{"formula": "Cu2Ba3O5", "sg": "#71", "xc": "r2SCAN", "conduction-band density-of-states effective mass [mₑ]": 14, "effective density of states for electrons at T = 300 K [cm^-3]": 1.4e+21, "separation between the lowest conduction band and the next one of the same spin [eV]": 0.25, "hole effective mass mp* [mₑ]": 0.95, "DOS effective mass m*_DOS (holes) [mₑ]": 5.3, "effective density of states for holes at T = 300 K [cm^-3]": 3.1e+20}
{"formula": "C8H18N2NiO6", "sg": "#4", "xc": "r2SCAN+rVV10", "conduction-band density-of-states effective mass [mₑ]": 11, "effective density of states for electrons at T = 300 K [cm^-3]": 8.7e+20, "separation between the lowest conduction band and the next one of the same spin [eV]": 0.00, "separation between Ec↑ and Ec↓ [eV]": 0.95, "hole effective mass mp* [mₑ]": 17, "DOS effective mass m*_DOS (holes) [mₑ]": 6.7}
{"formula": "ErHO", "sg": "#216", "xc": "r2SCAN", "conduction-band density-of-states effective mass [mₑ]": 2.3, "effective density of states for electrons at T = 300 K [cm^-3]": 8.7e+19, "spacing of the two lowest CBs [eV]": 2.95, "hole effective mass mp* [mₑ]": 1.5, "DOS effective mass m*_DOS (holes) [mₑ]": 7.3, "effective density of states for holes at T = 300 K [cm^-3]": 4.9e+20}
{"formula": "Au2Cs6Br3Cl", "sg": "#12", "xc": "r2SCAN+rVV10", "conduction-band density-of-states effective mass [mₑ]": 0.63, "effective density of states for electrons at T = 300 K [cm^-3]": 1.2e+19, "spacing of the two lowest CBs [eV]": 0.08, "hole effective mass mp* [mₑ]": 7.1, "DOS effective mass m*_DOS (holes) [mₑ]": 9.5, "effective density of states for holes at T = 300 K [cm^-3]": 7.3e+20}
{"formula": "SCBO", "sg": "#140", "xc": "r2SCAN", "conduction-band density-of-states effective mass [mₑ]": 3.2, "effective density of states for electrons at T = 300 K [cm^-3]": 1.4e+20, "separation between the lowest conduction band and the next one of the same spin [eV]": 0.37, "hole effective mass mp* [mₑ]": 4.9, "DOS effective mass m*_DOS (holes) [mₑ]": 11, "effective density of states for holes at T = 300 K [cm^-3]": 9.4e+20}
{"formula": "In2Sc2Rb2O7", "sg": "#162", "xc": "r2SCAN", "conduction-band density-of-states effective mass [mₑ]": 0.49, "effective density of states for electrons at T = 300 K [cm^-3]": 8.6e+18, "spacing of the two lowest CBs [eV]": 2.13, "hole effective mass mp* [mₑ]": 2.6, "DOS effective mass m*_DOS (holes) [mₑ]": 6.9, "effective density of states for holes at T = 300 K [cm^-3]": 4.6e+20}
{"formula": "PaSr2Tl3Se6", "sg": "#12", "xc": "r2SCAN+rVV10", "conduction-band density-of-states effective mass [mₑ]": 18, "effective density of states for electrons at T = 300 K [cm^-3]": 1.9e+21, "spacing of the two lowest CBs [eV]": 0.06, "hole effective mass mp* [mₑ]": 0.60, "DOS effective mass m*_DOS (holes) [mₑ]": 0.62, "effective density of states for holes at T = 300 K [cm^-3]": 1.2e+19}
{"formula": "AgBaTeBr", "sg": "#129", "xc": "r2SCAN+rVV10", "conduction-band density-of-states effective mass [mₑ]": 0.36, "effective density of states for electrons at T = 300 K [cm^-3]": 5.5e+18, "spacing of the two lowest CBs [eV]": 0.86, "hole effective mass mp* [mₑ]": 0.90, "DOS effective mass m*_DOS (holes) [mₑ]": 0.96, "effective density of states for holes at T = 300 K [cm^-3]": 2.4e+19}
{"formula": "NpOBr", "sg": "#166", "xc": "r2SCAN+rVV10", "conduction-band density-of-states effective mass [mₑ]": 3.6, "effective density of states for electrons at T = 300 K [cm^-3]": 1.7e+20, "separation between the lowest conduction band and the next one of the same spin [eV]": 0.30, "hole effective mass mp* [mₑ]": 9.9, "DOS effective mass m*_DOS (holes) [mₑ]": 9.2, "effective density of states for holes at T = 300 K [cm^-3]": 7e+20}
{"formula": "Y3SmLi4Te8", "sg": "#166", "xc": "r2SCAN+rVV10", "conduction-band density-of-states effective mass [mₑ]": 1.0, "effective density of states for electrons at T = 300 K [cm^-3]": 2.6e+19, "spacing of the two lowest CBs [eV]": 0.00, "hole effective mass mp* [mₑ]": 0.57, "DOS effective mass m*_DOS (holes) [mₑ]": 1.4, "effective density of states for holes at T = 300 K [cm^-3]": 4.3e+19}
{"formula": "FeC6O4Cl2·3H2O", "sg": "#15", "xc": "r2SCAN+U+rVV10", "conduction-band density-of-states effective mass [mₑ]": 4.0, "effective density of states for electrons at T = 300 K [cm^-3]": 2e+20, "separation between the lowest conduction band and the next one of the same spin [eV]": 0.00, "separation between Ec↑ and Ec↓ [eV]": 0.06, "hole effective mass mp* [mₑ]": 7.7, "DOS effective mass m*_DOS (holes) [mₑ]": 7.5}
{"formula": "AuCdRbSe2", "sg": "#67", "xc": "r2SCAN+rVV10", "conduction-band density-of-states effective mass [mₑ]": 0.53, "effective density of states for electrons at T = 300 K [cm^-3]": 9.7e+18, "spacing of the two lowest CBs [eV]": 0.34, "hole effective mass mp* [mₑ]": 0.74, "DOS effective mass m*_DOS (holes) [mₑ]": 1.2, "effective density of states for holes at T = 300 K [cm^-3]": 3.2e+19}
{"formula": "Tm2NdRb3O6", "sg": "#12", "xc": "r2SCAN", "conduction-band density-of-states effective mass [mₑ]": 1.3, "effective density of states for electrons at T = 300 K [cm^-3]": 3.6e+19, "spacing of the two lowest CBs [eV]": 0.89, "hole effective mass mp* [mₑ]": 2.9, "DOS effective mass m*_DOS (holes) [mₑ]": 9.0, "effective density of states for holes at T = 300 K [cm^-3]": 6.8e+20}
{"formula": "3C-silicon carbide", "xc": "r2SCAN", "conduction-band density-of-states effective mass [mₑ]": 0.67, "effective density of states for electrons at T = 300 K [cm^-3]": 1.4e+19, "spacing of the two lowest CBs [eV]": 3.08, "hole effective mass mp* [mₑ]": 0.65, "DOS effective mass m*_DOS (holes) [mₑ]": 3.3, "effective density of states for holes at T = 300 K [cm^-3]": 1.5e+20, "experimental value": "hole mass 0.45 m_e (3C)"}
{"formula": "AlGaBa2Te5", "sg": "#36", "xc": "r2SCAN+rVV10", "conduction-band density-of-states effective mass [mₑ]": 0.54, "effective density of states for electrons at T = 300 K [cm^-3]": 1e+19, "spacing of the two lowest CBs [eV]": 0.19, "hole effective mass mp* [mₑ]": 0.59, "DOS effective mass m*_DOS (holes) [mₑ]": 0.83, "effective density of states for holes at T = 300 K [cm^-3]": 1.9e+19}
{"formula": "FeCuY2O6", "sg": "#14", "xc": "r2SCAN+U", "conduction-band density-of-states effective mass [mₑ]": 5.0, "effective density of states for electrons at T = 300 K [cm^-3]": 2.8e+20, "separation between the lowest conduction band and the next one of the same spin [eV]": 0.00, "separation between Ec↑ and Ec↓ [eV]": 1.47, "hole effective mass mp* [mₑ]": 1.2, "DOS effective mass m*_DOS (holes) [mₑ]": 0.85}
{"formula": "C12H10Dy2O16", "sg": "P-1", "xc": "r2SCAN+rVV10", "conduction-band density-of-states effective mass [mₑ]": 6.2, "effective density of states for electrons at T = 300 K [cm^-3]": 3.9e+20, "spacing of the two lowest CBs [eV]": 0.15, "hole effective mass mp* [mₑ]": 4.7, "DOS effective mass m*_DOS (holes) [mₑ]": 6.9, "effective density of states for holes at T = 300 K [cm^-3]": 4.5e+20}
{"formula": "RbBe2VF8", "sg": "R-3", "xc": "r2SCAN+U", "conduction-band density-of-states effective mass [mₑ]": 33, "effective density of states for electrons at T = 300 K [cm^-3]": 4.8e+21, "separation between the lowest conduction band and the next one of the same spin [eV]": 2.25, "separation between Ec↑ and Ec↓ [eV]": 1.28, "hole effective mass mp* [mₑ]": 45, "DOS effective mass m*_DOS (holes) [mₑ]": 21}
{"formula": "Ra3Mn2O8", "sg": "R-3m", "xc": "r2SCAN+U", "conduction-band density-of-states effective mass [mₑ]": 8.2, "effective density of states for electrons at T = 300 K [cm^-3]": 5.9e+20, "separation between the lowest conduction band and the next one of the same spin [eV]": 0.25, "hole effective mass mp* [mₑ]": 8.7, "DOS effective mass m*_DOS (holes) [mₑ]": 11, "effective density of states for holes at T = 300 K [cm^-3]": 9.7e+20}
{"formula": "SmTlK2I6", "sg": "#146", "xc": "r2SCAN+rVV10", "conduction-band density-of-states effective mass [mₑ]": 2.6, "effective density of states for electrons at T = 300 K [cm^-3]": 1.1e+20, "spacing of the two lowest CBs [eV]": 0.11, "hole effective mass mp* [mₑ]": 2.1, "DOS effective mass m*_DOS (holes) [mₑ]": 3.2, "effective density of states for holes at T = 300 K [cm^-3]": 1.4e+20}
{"formula": "Sc2TlI6", "sg": "#12", "xc": "r2SCAN+rVV10", "conduction-band density-of-states effective mass [mₑ]": 2.4, "effective density of states for electrons at T = 300 K [cm^-3]": 9.1e+19, "separation between the lowest conduction band and the next one of the same spin [eV]": 0.09, "hole effective mass mp* [mₑ]": 7.5, "DOS effective mass m*_DOS (holes) [mₑ]": 11, "effective density of states for holes at T = 300 K [cm^-3]": 8.9e+20}
{"formula": "ZnKSbS3", "sg": "#11", "xc": "r2SCAN+rVV10", "conduction-band density-of-states effective mass [mₑ]": 2.0, "effective density of states for electrons at T = 300 K [cm^-3]": 6.8e+19, "spacing of the two lowest CBs [eV]": 0.39, "hole effective mass mp* [mₑ]": 1.9, "DOS effective mass m*_DOS (holes) [mₑ]": 6.9, "effective density of states for holes at T = 300 K [cm^-3]": 4.6e+20}
{"formula": "NpFeHgO6", "sg": "#102", "xc": "r2SCAN+U", "conduction-band density-of-states effective mass [mₑ]": 44, "effective density of states for electrons at T = 300 K [cm^-3]": 7.3e+21, "separation between the lowest conduction band and the next one of the same spin [eV]": 0.00, "hole effective mass mp* [mₑ]": 3.0, "DOS effective mass m*_DOS (holes) [mₑ]": 4.3, "effective density of states for holes at T = 300 K [cm^-3]": 2.2e+20}
{"formula": "BeCu2SiSe4", "sg": "#121", "xc": "r2SCAN", "conduction-band density-of-states effective mass [mₑ]": 0.67, "effective density of states for electrons at T = 300 K [cm^-3]": 1.4e+19, "spacing of the two lowest CBs [eV]": 0.54, "hole effective mass mp* [mₑ]": 0.65, "DOS effective mass m*_DOS (holes) [mₑ]": 1.4, "effective density of states for holes at T = 300 K [cm^-3]": 4.2e+19}
{"formula": "ScAcO2Se", "sg": "#99", "xc": "r2SCAN", "conduction-band density-of-states effective mass [mₑ]": 1.5, "effective density of states for electrons at T = 300 K [cm^-3]": 4.6e+19, "spacing of the two lowest CBs [eV]": 0.76, "hole effective mass mp* [mₑ]": 1.1, "DOS effective mass m*_DOS (holes) [mₑ]": 2.3, "effective density of states for holes at T = 300 K [cm^-3]": 8.8e+19}
{"formula": "Cs2CdMnCl6", "sg": "Fm-3m", "xc": "r2SCAN+U+rVV10", "conduction-band density-of-states effective mass [mₑ]": 0.34, "effective density of states for electrons at T = 300 K [cm^-3]": 5e+18, "separation between the lowest conduction band and the next one of the same spin [eV]": 1.18, "hole effective mass mp* [mₑ]": 0.72, "DOS effective mass m*_DOS (holes) [mₑ]": 1.6, "effective density of states for holes at T = 300 K [cm^-3]": 4.9e+19}
{"formula": "α-caesium molybdate", "xc": "r2SCAN", "conduction-band density-of-states effective mass [mₑ]": 9.6, "effective density of states for electrons at T = 300 K [cm^-3]": 7.5e+20, "spacing of the two lowest CBs [eV]": 0.00, "hole effective mass mp* [mₑ]": 14, "DOS effective mass m*_DOS (holes) [mₑ]": 18, "effective density of states for holes at T = 300 K [cm^-3]": 1.9e+21}
{"formula": "Ca(O2)Br", "sg": "C2/m", "xc": "r2SCAN", "conduction-band density-of-states effective mass [mₑ]": 4.6, "effective density of states for electrons at T = 300 K [cm^-3]": 2.5e+20, "spacing of the two lowest CBs [eV]": 4.53, "hole effective mass mp* [mₑ]": 2.3, "DOS effective mass m*_DOS (holes) [mₑ]": 8.5, "effective density of states for holes at T = 300 K [cm^-3]": 6.3e+20}
{"formula": "YAlSe3", "sg": "Cm", "xc": "r2SCAN+rVV10", "conduction-band density-of-states effective mass [mₑ]": 0.82, "effective density of states for electrons at T = 300 K [cm^-3]": 1.9e+19, "spacing of the two lowest CBs [eV]": 0.91, "hole effective mass mp* [mₑ]": 1.2, "DOS effective mass m*_DOS (holes) [mₑ]": 1.8, "effective density of states for holes at T = 300 K [cm^-3]": 6e+19}
{"formula": "K6Br3Cl2F", "sg": "#12", "xc": "r2SCAN+rVV10", "conduction-band density-of-states effective mass [mₑ]": 0.43, "effective density of states for electrons at T = 300 K [cm^-3]": 7.1e+18, "spacing of the two lowest CBs [eV]": 1.97, "hole effective mass mp* [mₑ]": 3.9, "DOS effective mass m*_DOS (holes) [mₑ]": 6.5, "effective density of states for holes at T = 300 K [cm^-3]": 4.1e+20}
{"formula": "magnesium sulfite", "sg": "#14", "xc": "r2SCAN", "conduction-band density-of-states effective mass [mₑ]": 5.9, "effective density of states for electrons at T = 300 K [cm^-3]": 3.6e+20, "spacing of the two lowest CBs [eV]": 0.00, "hole effective mass mp* [mₑ]": 3.9, "DOS effective mass m*_DOS (holes) [mₑ]": 5.1, "effective density of states for holes at T = 300 K [cm^-3]": 2.9e+20}
{"formula": "CuBiTlCl6", "sg": "#5", "xc": "r2SCAN+rVV10", "conduction-band density-of-states effective mass [mₑ]": 15, "effective density of states for electrons at T = 300 K [cm^-3]": 1.4e+21, "separation between the lowest conduction band and the next one of the same spin [eV]": 2.73, "hole effective mass mp* [mₑ]": 5.6, "DOS effective mass m*_DOS (holes) [mₑ]": 10, "effective density of states for holes at T = 300 K [cm^-3]": 8.4e+20}